DFT results

Compound & Symmetry & Theory & Remark & Result \\
\hline
ZrAu$_4$ & I4/mmm, no. 139 & r2SCAN+D3(BJ)-ATM & doubtful: a reported test of magnetic order or of stability may not show what is said of it & cell volume 182.8 Å³; number of formula units Z 2 \\
calcium selenate & Cmce, no. 64 & r²SCAN & - & cell volume 661.9 Å³; number of atoms in the cell 48; volume per atom 13.79 Å³ \\
La3Ga2 & C2/c & r²SCAN & - & cell volume 564.8 Å³; number of formula units Z 4 \\
NbPtAl$_2$ & Cmmm, no. 65 & HSE & - & cell volume 123.7 Å³; number of formula units Z 2 \\
Zr$_3$Cd & Pm$\bar{3}$m, no. 221 & r²SCAN & - & cell volume 88.20 Å³; number of formula units Z 1 \\
β-manganese(II) pyrovanadate & C2/m, no. 12 & HSE & - & cell volume 282.9 Å³; number of formula units Z 2 \\
NaBaBi & F$\bar{4}$3m, no. 216 & MS2 & - & cell volume 512.3 Å³; number of atoms in the cell 12 \\
barite-type plumbous sulfate & - & PET-OMat (a learned potential that was trained on PBE), at its own relaxed structure and not DFT's & - & cell volume 334.6 Å³; number of atoms in the cell 24; volume per atom 13.94 Å³ \\